{"formula": "Na4SnO4", "sg": "P-1", "xc": "PET-OMAD-S (machine-learned potential)", "unit cell volume [Å³]": 271.3, "number of formula units Z": 2}
{"formula": "Lu₂Ni₃B₆", "sg": "Cmmm", "xc": "DFT (r2SCAN)", "unit cell volume (22 atoms) [Å³]": 221.1}
{"formula": "TaGe", "sg": "F-43m", "xc": "DFT (PBE)", "unit cell volume [Å³]": 201.3, "number of formula units Z": 4}
{"formula": "Mg₁₆Tb₂Mn₇", "sg": "Amm2", "xc": "DFT (PBE)", "unit cell volume (Z = 2) [Å³]": 1062}
{"formula": "DyTl", "sg": "Pm3̄m", "xc": "DFT (r2SCAN)", "unit cell volume [Å³]": 53.34, "number of atoms in the cell": 2, "volume per atom [Å³]": 26.67}
{"formula": "Sr₂NbO₄", "sg": "I4/mmm", "xc": "MACE-MPA-0 (machine-learned potential)", "unit cell volume [Å³]": 210.0, "number of atoms in the cell": 14}
{"formula": "YAlGe", "sg": "Cmcm", "xc": "DFT-LDA", "unit cell volume [Å³]": 230.5, "number of atoms in the cell": 12}
{"formula": "Ag₃Au₃Cu", "sg": "Imm2", "xc": "hybrid DFT (HSE06)", "unit cell volume [Å³]": 236.4, "number of atoms in the cell": 14}
{"formula": "Gd₃YO₆", "sg": "R3̄", "xc": "DFT (r2SCAN)", "unit cell volume (hexagonal axes) [Å³]": 934.8, "number of formula units Z": 6}
{"formula": "HfTiNbSn", "sg": "P4mm", "xc": "DFT (PBEsol)", "unit cell volume (Z = 1) [Å³]": 75.79, "volume per atom [Å³]": 18.95}
{"formula": "Ge₃N₄", "sg": "I4̄3d", "xc": "hybrid DFT (HSE06)", "unit cell volume (28 atoms) [Å³]": 313.1}
{"formula": "KVWCl₆", "sg": "P312", "xc": "r2SCAN+U+rVV10", "unit cell volume [Å³]": 242.1, "number of atoms in the cell": 9}
{"formula": "SnGeSi₁₄", "sg": "P4̄2m", "xc": "GFN1-xTB (tight binding)", "unit cell volume [Å³]": 361.7, "number of formula units Z": 1, "volume per atom [Å³]": 22.61}
{"formula": "SrCaMg₃Ga", "sg": "R3m", "xc": "HSE03", "unit cell volume (hexagonal axes) [Å³]": 497.6, "number of atoms in the cell": 18, "volume per atom [Å³]": 27.64}
{"formula": "Pb₂Cd₃STe₄", "sg": "R3m", "xc": "PET-OMAD-S (machine-learned potential)", "unit cell volume (hexagonal axes) [Å³]": 1096, "number of formula units Z": 3}
{"formula": "Ca₅Si₂N₆", "sg": "Cm", "xc": "DFT (r2SCAN)", "unit cell volume [Å³]": 367.4, "number of atoms in the cell": 26}
{"formula": "HfPtSi", "sg": "Pnma", "xc": "CHGNet 0.3.0 (machine-learned potential)", "remark": "doubtful: it relaxed to a cell whose proportions differ from the given one's by over 8%", "unit cell volume (12 atoms) [Å³]": 198.2, "volume per atom [Å³]": 16.52}
{"formula": "Fe3Sn", "sg": "P63/mmc", "xc": "hybrid DFT (HSE06)", "remark": "doubtful", "unit cell volume (8 atoms) [Å³]": 118.4, "volume per atom [Å³]": 14.80}
{"formula": "AgInZrTe3", "sg": "P21/m", "xc": "DFT (PBEsol)", "unit cell volume (Z = 2) [Å³]": 335.8, "volume per atom [Å³]": 27.98}
{"formula": "WSTe", "sg": "F-43m", "xc": "SevenNet-0 (machine-learned potential)", "unit cell volume [Å³]": 1133, "number of formula units Z": 16, "volume per atom [Å³]": 23.60}
{"formula": "CaBe₅P₄", "sg": "P6₃mc", "xc": "DFT (r2SCAN)", "unit cell volume (Z = 2) [Å³]": 293.8}
{"formula": "CsRbAgAuSSe", "sg": "P1", "xc": "DFT (r2SCAN)", "unit cell volume (Z = 1) [Å³]": 224.0}
{"formula": "Li₂BaNpF₈", "sg": "C2", "xc": "r2SCAN+U", "unit cell volume [Å³]": 337.2, "number of atoms in the cell": 24}
{"formula": "orthorhombic Cu₂GeSe₃", "xc": "DFT (PBEsol)", "unit cell volume (12 atoms) [Å³]": 253.2}
{"formula": "La₂MgHfO₆", "sg": "I4/m", "xc": "DFT (PBE)", "unit cell volume [Å³]": 265.2, "number of formula units Z": 2}
{"formula": "Ca₃Mn₂O₇", "sg": "Cmcm", "xc": "r2SCAN+U", "unit cell volume [Å³]": 530.9, "number of formula units Z": 4}
{"formula": "Rb₄NaNp₃Se₈", "sg": "R3̄m", "xc": "r2SCAN+rVV10", "unit cell volume (hexagonal axes) [Å³]": 1495, "number of atoms in the cell": 48}
{"formula": "Zr2PtNi", "sg": "Amm2", "xc": "DFT (PBEsol)", "unit cell volume [Å³]": 140.5, "number of atoms in the cell": 8}
{"formula": "InAl₃O₆", "sg": "Cm", "xc": "SevenNet-l3i5 (machine-learned potential)", "unit cell volume [Å³]": 208.2, "number of formula units Z": 2}
{"formula": "AlIn₅WO₁₂", "sg": "P1", "xc": "DFT (r2SCAN)", "unit cell volume [Å³]": 226.2, "number of formula units Z": 1}
{"formula": "Ti₄HfRu", "sg": "P4/mmm", "xc": "DFT-LDA", "unit cell volume (Z = 1) [Å³]": 96.10}
{"formula": "KSbS₂", "sg": "Cc", "xc": "r2SCAN+rVV10", "unit cell volume [Å³]": 475.8, "number of formula units Z": 4}